DFT results

r2SCAN predicts that CaWO4 (space group I41/a) has a unit cell volume (24 atoms) of 314.1 Å³. r2SCAN gives ScPd2B (space group P6_222, no. 180) a unit cell volume (Z = 3) of 178.4 Å³. mBEEF gives IrPTe (space group P2_1/c, no. 14) a unit cell volume of 223.8 Å³, a number of formula units Z of 4 and a volume per atom of 18.65 Å³. r2SCAN predicts that zircon-type scandium vanadate (space group I4_1/amd, no. 141) has a unit cell volume of 283.4 Å³ and a number of formula units Z of 4. AM05 gives Mg4LaAg (space group P4/mmm, no. 123) a unit cell volume (6 atoms) of 138.5 Å³. r2SCAN gives Ta2Ti2Ru (space group I4/mmm, no. 139) a unit cell volume (Z = 2) of 166.2 Å³ and a volume per atom of 16.62 Å³. MACE-MPA-0 (machine-learned potential) predicts that Mg3CO (space group Cmme, no. 67) has a unit cell volume (20 atoms) of 280.3 Å³. r2SCAN+rVV10 gives CsPt3In5Ga (space group Pmmn, no. 59) a unit cell volume of 501.6 Å³ and a number of formula units Z of 2. r2SCAN predicts that BiGeS4 (space group P2_12_12, no. 18) has a unit cell volume of 643.4 Å³ and a number of atoms in the cell of 24. PET-OMat-S (machine-learned potential) gives InAlP2 (space group Ima2) a unit cell volume of 750.9 Å³ and a number of formula units Z of 8. EAM (force field) gives TaTiW2 (space group Fm-3m, no. 225) a unit cell volume of 266.6 Å³, a number of formula units Z of 4 and a volume per atom of 16.66 Å³. HSE12s gives Y2PdAu3Ga4 (space group P-4m2) a unit cell volume (10 atoms) of 193.6 Å³. r2SCAN+rVV10 gives BaBe2As2 (space group I4/mmm, no. 139) a unit cell volume of 195.7 Å³, a number of formula units Z of 2 and a volume per atom of 19.57 Å³. PBEsol predicts that Ga3PAsSb (space group Cm, no. 8) has a unit cell volume (Z = 2) of 282.7 Å³ and a volume per atom of 23.55 Å³. optB86b-vdW predicts that Rb2LaScS4 (space group P-3m1, no. 164) has a unit cell volume (Z = 1) of 216.2 Å³. PBEsol gives Ti3P-type Ta3Si a unit cell volume of 529.0 Å³, a number of formula units Z of 8 and a volume per atom of 16.53 Å³. PBEsol predicts that Tl3AsS3 (space group R3m, no. 160) has a unit cell volume (hexagonal axes, 21 atoms) of 538.9 Å³. HSE06 predicts that LaHfP2 (space group R-3m, no. 166) has a unit cell volume (hexagonal axes, 12 atoms) of 262.6 Å³. BLYP predicts that LaYRh6Sn4 (space group P6/mmm, no. 191) has a unit cell volume of 255.2 Å³, a number of atoms in the cell of 12 and a volume per atom of 21.26 Å³. r2SCAN predicts that W9Al2Si (space group P4_2/mmc, no. 131) has a unit cell volume of 364.1 Å³ and a number of formula units Z of 2. PBEsol predicts that HAlO2 (space group Pmn2_1, no. 31) has a unit cell volume of 55.92 Å³ and a number of formula units Z of 2. r2SCAN+rVV10 predicts that CuGaGeTe4 (space group I-4, no. 82) has a unit cell volume of 406.4 Å³ and a number of formula units Z of 2. r2SCAN gives Cd3PbS4 (space group Pm-3m, no. 221) a unit cell volume (8 atoms) of 175.5 Å³ and a volume per atom of 21.94 Å³. r2SCAN+D3(BJ) predicts that Sb6S4Te5 (space group C2/m, no. 12) has a unit cell volume (Z = 2) of 870.5 Å³. HSE06 gives ordered ZnS0.125Se0.875 (space group P3m1, no. 156) a unit cell volume (16 atoms) of 363.8 Å³ and a volume per atom of 22.74 Å³. r2SCAN gives W2AlC (space group P6_3/mmc, no. 194) a unit cell volume of 105.3 Å³, a number of formula units Z of 2 and a volume per atom of 13.16 Å³. HISS gives Fr3CsPt2H4 (space group Amm2) a unit cell volume (Z = 2) of 550.0 Å³ and a volume per atom of 27.50 Å³. SevenNet-0 (machine-learned potential) predicts that Ta3W2Ru (space group P4/mmm) has a unit cell volume of 100.8 Å³ and a number of atoms in the cell of 6. r2SCAN gives BaNdGaO4 (space group I4mm, no. 107) a unit cell volume (14 atoms) of 193.9 Å³. PBEsol predicts that Ga2NP (space group P3m1) has a unit cell volume (4 atoms) of 62.06 Å³. PBEsol predicts that TiRuO3 (space group R3c, no. 161) has a unit cell volume (hexagonal axes, 30 atoms) of 299.1 Å³. r2SCAN gives Ta3Sn (space group Fm-3m, no. 225) a unit cell volume (16 atoms) of 297.1 Å³.